Computed values

TiV2S6 (No. 162); rev-vdW-DF2 (remark: another spin order may be lower); total magnetic moment: 1.08 μB per formula unit
beta-SrCN2; r2SCANh; total magnetic moment: 0.00 μB per formula unit
CaHfF6 (No. 225); r2SCAN; total magnetic moment: 0.00 μB per formula unit
NaAuTe (No. 63); r2SCAN+rVV10; total magnetic moment: 0.00 μB per formula unit
BaYInO4 (No. 29); HSE06; total magnetic moment: 0.00 μB per formula unit
Co2Ni3Ru3 (Immm); LDA (remark: another spin order may be lower); total magnetic moment: 2.65 μB per formula unit
Pd2InSb (No. 225); HSE06; total magnetic moment: 0.00 μB per formula unit
Rb3Na2Y5O10 (No. 2); r2SCAN; total magnetic moment: 0.00 μB per formula unit
LiFeF4 (No. 65); MS1; total magnetic moment: 0.00 μB per formula unit
FePd8CuNi (No. 8); HSE06 (remark: another spin order may be lower); total magnetic moment: 7.03 μB per formula unit
Hg2Ge2AsP3 (No. 5); r2SCAN; total magnetic moment: 0.00 μB per formula unit
L12 FeNi3 (Pm-3m); AM05; total magnetic moment: 4.77 μB per formula unit
Ag3Cu3P2S8 (No. 1); r2SCAN; total magnetic moment: 0.00 μB per formula unit
AgCd (Pm-3m); r2SCAN; total magnetic moment: 0.00 μB per formula unit
Li19Cu2Zn3Si8 (No. 81); r2SCAN; total magnetic moment: 0.00 μB per formula unit
Al5O3N3 (Pmm2); r2SCAN; total magnetic moment: 0.00 μB per formula unit